Simulation summary

Ni3Cu3Li2 in Fmmm / DFT (PBEsol) / cell volume V 346.3 Å³ / number of atoms in the cell 32
ScGaCs2O4 in P2/m / DFT (PBEsol) / conventional cell volume 120.8 Å³ / number of formula units Z 1
Cd4Mg3TeS6 in R3 / r²SCAN+rVV10 / unit cell volume (hexagonal axes) 1050 Å³ / number of atoms in the cell 42
Ga3Nd3Ge2O10S3 in P-62c / HSE06+D3 / unit cell volume (Z = 2) 627.5 Å³
Mo2ZrO7 in P21/c / r²SCAN+rVV10 / conventional cell volume (Z = 4) 474.8 Å³ / volume per atom 11.87 Å³
Y5LaO9 in Cm / DFT (PBE) / conventional cell volume (30 atoms) 433.1 Å³
ZnLuGe in P63/mmc / optB86b-vdW / unit-cell volume (Z = 2) 112.6 Å³ / volume per atom 18.77 Å³
KAsO3 (potassium metaarsenate) in P212121 / r2SCAN meta-GGA / conventional cell volume 351.4 Å³ / number of formula units Z 4
EuLiCl3 in Pnma / r2SCAN meta-GGA / unit cell volume 446.6 Å³ / number of atoms in the cell 20
Sn2Ag2Ba in I4/mmm / optB88-vdW / volume of the unit cell 285.2 Å³ / number of formula units Z 2 / volume per atom 28.52 Å³
Lu4Yb3O9 in C2/m / HSE06 hybrid DFT / cell volume 441.3 Å³ / number of formula units Z 2 / volume per atom 13.79 Å³
ZnTi4N2 in P63/mmc / r2SCAN meta-GGA / unit cell volume (Z = 2) 178.5 Å³ / volume per atom 12.75 Å³
CuIn3As2Se2 in P-4m2 / r²SCAN+rVV10 / unit cell volume 209.3 Å³ / number of formula units Z 1
L12 AuAg3 in Pm-3m / rSCAN / unit-cell volume (Z = 1) 69.14 Å³ / volume per atom 17.29 Å³
Rb2UO4 in Cmmm / MS-PBEl / unit-cell volume 346.4 Å³ / number of formula units Z 2
TiCrNaO4 in P2/m / DFT-LDA / unit cell volume (Z = 1) 77.91 Å³ / volume per atom 11.13 Å³
W2VS4 in C2/m / DFT (PBEsol) / unit cell volume 211.6 Å³ / number of atoms in the cell 14 / volume per atom 15.11 Å³
Cd2Au2ScY in P4/mmm / r2SCAN meta-GGA / volume of the conventional unit cell 125.8 Å³ / number of formula units Z 1
Sc2N in R-3m / rVV10 / volume of the unit cell (hexagonal axes) 145.1 Å³ / number of atoms in the cell 9
TaNb2Mn in Immm / DFT-LDA / unit cell volume 124.3 Å³ / number of atoms in the cell 8
BaCoCm2O5 in Immm / r²SCAN+U / conventional cell volume 264.8 Å³ / number of atoms in the cell 18
ordered Cd0.75Zn0.25Te in Amm2 / BEEF-vdW / unit-cell volume (16 atoms) 567.0 Å³
MgGeP2 in I-42d / DFT-LDA / unit cell volume (16 atoms) 343.5 Å³
ZrFeCl6 in C2/c / r²SCAN+U+rVV10 / unit cell volume 801.6 Å³ / number of atoms in the cell 32
Na4PNF2 in P3m1 / SevenNet-l3i5 (machine-learned potential) / volume of the conventional unit cell 131.5 Å³ / number of formula units Z 1
Lu2SiO5 (lutetium monosilicate) in C2/c / r²SCAN+rVV10 / volume of the unit cell (32 atoms) 352.5 Å³
ZnCu2GeTe4 in I-42m / MN15 / cell volume V 436.9 Å³ / number of atoms in the cell 16
TaZrC2 in R-3m / DFT (PBE) / unit cell volume (hexagonal axes, 24 atoms) 289.4 Å³ / volume per atom 12.06 Å³
SnSiGe2 in P-4m2 / PET-OMAD-S (machine-learned potential) / volume of the conventional unit cell (4 atoms) 98.53 Å³
NbC (columbium carbide) in P63mc / PET-MAD-S 1.6 (machine-learned potential) / conventional cell volume 225.7 Å³ / number of formula units Z 8
WHfB2 in Amm2 / DFT-LDA / unit cell volume (8 atoms) 88.20 Å³
FeSi-type RuSi in P213 / r²SCAN+D3(BJ)-ATM / cell volume V 103.3 Å³ / number of atoms in the cell 8